ordered Hf0.5Ti0.5SnO3 in R3; r2SCAN; volume of the conventional unit cell (hexagonal axes) 510.3 Å³; number of atoms in the cell 30
weberite-type Y3TaO7 in C222_1; HSE06; unit-cell volume (Z = 4) 583.4 Å³
VNi12Ge3 in P4/mmm; r2SCAN; unit cell volume (16 atoms) 175.7 Å³; volume per atom 10.98 Å³
TaSiC2 in P3m1; PBE; unit cell volume 148.9 Å³; number of atoms in the cell 12; volume per atom 12.41 Å³
PdAg2Se in Cmcm; PBEsol; cell volume 281.3 Å³; number of atoms in the cell 16
zinc-blende CdTe in F-43m; PBE; unit cell volume 291.4 Å³; number of atoms in the cell 8
Na3As-type trisodium phosphide; LDA; unit-cell volume 174.9 Å³; number of formula units Z 2; volume per atom 21.86 Å³
Ni2VGa in Fm-3m; PBEsol; cell volume 187.8 Å³; number of atoms in the cell 16; volume per atom 11.74 Å³